TASK gives Sn2GeSTe2 (P3m1) (at 8 GPa) (remark: doubtful: the gap is so narrow that the bands may be crossed or inverted) a calculated electronic band gap of 0.1 eV. r2SCAN+rVV10 gives K4NiP2S8 (P-1) an EFG tensor eigenvalue V_zz for Ni of -18.0 ×10²¹ V/m², a Ni quadrupolar asymmetry parameter η_Q of 0.03, an absolute value of the nuclear quadrupole coupling constant of nickel of 70.6 MHz, a highest-frequency Ni NQR line of 35.3 MHz, an EFG tensor eigenvalue V_zz for P of -2.09 ×10²¹ V/m² and a P quadrupolar asymmetry parameter η_Q of 0.91. LDA gives Cs2CaCl2I2 (I4/mmm) (+3% uniaxial strain along [100]) a mean electronic dielectric constant ε_∞ of 3.030 and a long-wavelength index of refraction (isotropic average) of 1.741. r²SCAN predicts that Fe3V2 (I4/mmm, no. 139) has a magnetic moment per atom of 0.8 μB/atom. r2SCAN shifted to the HSE06 gap predicts that ScBeKF6 (P2_1/m, no. 11) has a refractive index (589 nm, nearly ⊥ bc plane) of 1.47, a refractive index at 10° from [001] at a wavelength of 589 nm of 1.48 and a n_b(589 nm) of 1.49. r²SCAN gives Ru2NbTi (Fm-3m, no. 225) an interband contribution to ε_2 at 3 eV of 31 and an interband contribution to ε_2 at 5 eV of 17. r²SCAN predicts that ZrSc3C2S2 (P3m1, no. 156) has a L* value of 69, a colour parameter a* of -2, a CIE b* of 1 and a C* (CIELAB color) of 2. r²SCAN gives BaScOsO6 (P312) a C_abs/V of a small sphere in water (400–700 nm) of 6.3 μm²/μm³ and a C_abs/V of a small sphere in water (700–1350 nm) of 0.03 μm²/μm³. r2SCAN+rVV10 shifted to the HSE06 gap gives Ag3TlLi2Br6 (C2/m, no. 12) a n(0) of 2.07, an optical permittivity ε_opt of 4.28, a real refractive index (589 nm) of 2.14, a birefringence in the long-wavelength limit of 0.066, a birefringence at 589 nm of 0.081 and an Abbe value of 19. r²SCAN gives Ga3Ir4V (I4/mmm, no. 139) a modulus of rigidity of 91.9 GPa, an E of 246 GPa, a Poisson ratio of 0.34, a mass density of 15.4 g/cc, a bulk modulus of 253 GPa and a universal anisotropy index A^U of 0.59. strained cells' levels (r2SCAN, without spin-orbit coupling) gives Cd2CaS3 (Imm2, no. 44) a hole deformation potential Ξ_h of 1.6 eV. r2SCAN shifted to the HSE06 gap gives OsLiO3 (R-3c, no. 167) a refractive index at 589 nm (E ⊥ c) of 5.73 and a refractive index along the c axis at 589 nm of 6.47. r²SCAN predicts that RuV (Pmma, no. 51) has a magnetic moment per atom of 0.0 μB/atom. r²SCAN gives Hf2As (Pnma, no. 62) a calculated band gap with SOC of 0.00 eV. r²SCAN predicts that Zn4VHf (F-43m, no. 216) has an avg. Bader vol. (Hf) of 15.8 Å3, an avg. Bader vol. (V) of 14.0 Å3 and an avg. Bader vol. (Zn) of 15.1 Å3. r²SCAN predicts that the (001) surface of EuCr2As2 (I4/mmm) (ending in half a plane of Eu over As) has a tensile surface stress τ averaged over in-plane directions of 0.4 N/m. r2SCAN+rVV10 with HSE06 band edges gives an As vacancy defect (VAs) in BaAsSe3 (P2_1/c, no. 14) (remark: further charges may be stable) a (+/-) charge transition level above the VBM of 1.42 eV and a (+/-) charge transition level below the CBM of 1.00 eV. r²SCAN predicts that InCrTi2 (P4/mmm, no. 123) has a DOS at E_F of 0.34 per eV per atom. r²SCAN gives TaBaF7 (Pa-3, no. 205) a modulus of rigidity of 25.9 GPa, an E of 66.8 GPa, a Poisson ratio of 0.29, a mass density of 6.16 g/cc, a bulk modulus of 52.4 GPa and a universal anisotropy index A^U of 0.43. HSE06 predicts that CeYO2Se (Cm) has a calculated electronic band gap of 3.0 eV. HSE06 with spin–orbit coupling gives ordered Sr0.5Ca1.5Si (Pmc2_1, no. 26) an intrinsic thermopower at 600 K of -290 μV K⁻¹ and an intrinsic thermopower at 900 K of -253 μV K⁻¹. HSE06 predicts that CaYSeS (R3m) (+2.4% shear strain between [0001] and [1-100]) has a near-Fermi-level density of states (DOS, window half-width ≈ 0.2 eV) of 0.306 states/eV per atom, a ⟨v_F⟩ of 6.902 10⁵ m/s, a ΔE vs. the undeformed cell of 2.518 meV/atom and a shear stress of 1.471 GPa. MACE-MPA-0 (machine-learned potential) predicts that In3AlN3As (Cm) has a softest optical mode frequency at q = 0 (negative if unstable) of 60.32 1/cm. dielectric-dependent PBE0 predicts that the 4H-SiC–a-Zr0.9Sn0.1O2 interface (remark: a learned potential made the glass) has a calculated E_g of the dielectric of 5.152 eV. PBEsol gives CuAuZr (P-6m2, no. 187) an incompressibility of 152 GPa. r²SCAN gives NiSc (Cmcm, no. 63) a number of electrons in occupied 3d states per Sc atom of 1.9, a centre of gravity of the occupied Sc 3d states with respect to the Fermi energy of -1.94 eV, a number of electrons in occupied 3d states per Ni atom of 8.9 and a centre of gravity of the occupied Ni 3d states with respect to the Fermi energy of -1.98 eV. PBEsol gives PbBaF4 (P4/mmm, no. 123) a reciprocal of the direction-averaged inverse hole effective mass of 2.709 m_e, a Hill shear modulus of 24.62 GPa, a VRH-averaged elastic modulus E of 66.06 GPa, an elastic stiffness coefficient c11 of 103.3 GPa and an elastic stiffness coefficient c12 of 53.42 GPa. r2SCAN+rVV10 gives Ba2ScGaSe5 (Cmc21) a calculated electronic band gap of 1.6 eV. the study of adsorption in HSE06 (starting from r2SCAN's structures) gives AlTaB(010) (Cmcm, no. 63) an oxygen adsorption energy calculated with the HSE06 hybrid functional of -1.407 eV. r2SCAN+D3(BJ) gives AlPTeSe3 (P1) an average electron effective mass of 0.56 m_e. r2SCAN and r2SCAN+rVV10 gives AlAgGeSe4 (I-4, no. 82) (remark: signs depend on the cell's orientation) an electrooptic constant r41 of 5.41 pm/V, an electrooptic constant r63 of 3.79 pm/V, an electrooptic constant r51 of -0.25 pm/V and an electrooptic constant r13 of 0.20 pm/V. r2SCAN+rVV10 predicts that WRu2O7 (P2_1/c, no. 14) has a ΔH_f of -1.6 eV/atom.